DFT results

When Be2TeSe in No. 160 is calculated with r2SCAN, the energy of formation is -0.65 eV per atom.

When Rh2Mg2B in No. 65 is calculated with r2SCAN, the unscreened plasma energy of free electrons is 4.31 eV, the least unscreened plasma energy over polarisations is 3.29 eV, the lowest plasmon is 13.58 eV, the sunlight absorbed by an opaque piece is 47 %, the daylight through a 10 nm film is 34 % and the width of hyperbolic range is 0.00 eV.